Q: What does r2SCAN give for GePS in P2221?
A: The unit cell volume is 290.9 Å³ and the number of atoms in the cell is 12.

Q: What does LDA give for C4Hf3Nb3 in P3m1?
A: The unit cell volume is 136.2 Å³ and the number of formula units Z is 1.